{"formula": "K2AgSbCl6", "sg": "P-1", "xc": "r2SCAN+rVV10 shifted to the HSE06 gap", "refractive index at 589 nm (at 42° from b)": 2.10, "refractive index at 589 nm (at 41° from a)": 2.11, "refractive index at 589 nm (nearly perpendicular to the ab plane)": 2.15}